Computed values

[r2SCAN] Y2MgHf in P4/mmm: width of hyperbolic range = 0.00 eV, mean interband ε2 from 800 to 2500 nm = 40
[r2SCAN] AuBaCa2Sr in P4/mmm: width of hyperbolic range = 0.00 eV, mean interband ε2 from 800 to 2500 nm = 23
[r2SCAN] BaIn2MgZn2 in P-3m1: width of hyperbolic range = 0.00 eV, mean interband ε2 from 800 to 2500 nm = 25
[r2SCAN] In3Ga3Sn in R-3: width of hyperbolic range = 0.00 eV, mean interband ε2 from 800 to 2500 nm = 106
[r2SCAN] Ba2AuIn2 in C2/m: width of hyperbolic range = 0.00 eV, mean interband ε2 from 800 to 2500 nm = 24
[r2SCAN] Au4Sr3Zn2 in C2/m: width of hyperbolic range = 0.00 eV, mean interband ε2 from 800 to 2500 nm = 28
[r2SCAN] Cu2Sc5Te in I4/mcm: width of hyperbolic range = 0.00 eV, mean interband ε2 from 800 to 2500 nm = 39
[r2SCAN] Au10Ca4In3 in Cmce: width of hyperbolic range = 0.00 eV, mean interband ε2 from 800 to 2500 nm = 65